[r²SCAN] NiHgF6 (space group R-3m, no. 166): unit-cell volume (hexagonal axes) = 277.0 Å³, number of atoms in the cell = 24
[r2SCAN+rVV10] CuAc2CsSe4 (space group P2_1/m, no. 11): unit-cell volume (16 atoms) = 527.5 Å³, volume per atom = 32.97 Å³
[SevenNet-0 (machine-learned potential)] Ti2Ta2GeSi (space group P4mm, no. 99): unit-cell volume (6 atoms) = 98.44 Å³, volume per atom = 16.41 Å³
[PET-OMat-S (machine-learned potential)] Mo2Bi2O7 (space group Fd-3m, no. 227): unit-cell volume = 1196 Å³, number of formula units Z = 8
[r2SCAN+rVV10] La5AsTe4 (space group I4/mmm, no. 139): unit-cell volume (Z = 2) = 657.2 Å³
[r2SCANh] Pb8Zr7MoO24 (space group Pm-3m): unit-cell volume (40 atoms) = 565.2 Å³
[r²SCAN] Al2GaIn2ScN6 (space group Cm, no. 8): unit-cell volume = 308.5 Å³, number of atoms in the cell = 24
[WC] CsLiZnTe2 (space group I-4m2): unit-cell volume (10 atoms) = 301.8 Å³, volume per atom = 30.18 Å³